As2OS2 in P-1 was studied in r2SCAN+rVV10, where its rigidity modulus equals 14.7 GPa, its elastic modulus (E) equals 35.6 GPa, its negative ratio of transverse to axial strain equals 0.21, its density equals 3.81 g/cm³, its hydrostatic bulk modulus equals 19.6 GPa and its universal elastic anisotropy (AU) equals 2.5.

Within DFT (r2SCAN), MnFeNi6 in P4/mmm is found to have a rigidity modulus of 106 GPa and an elastic modulus (E) of 269 GPa.

Within r2SCAN+U, CaNiCoF6 in P42nm is found to have a rigidity modulus of 30.1 GPa, an elastic modulus (E) of 82.2 GPa, a negative ratio of transverse to axial strain of 0.36, a density of 3.92 g/cm³, a hydrostatic bulk modulus of 99.7 GPa and a universal elastic anisotropy (AU) of 3.9.

CuGaSTe in No. 9 was studied in DFT (r2SCAN), where its rigidity modulus equals 33.1 GPa, its elastic modulus (E) equals 85.3 GPa, its negative ratio of transverse to axial strain equals 0.29, its density equals 5.38 g/cm³, its hydrostatic bulk modulus equals 67.3 GPa and its universal elastic anisotropy (AU) equals 0.74.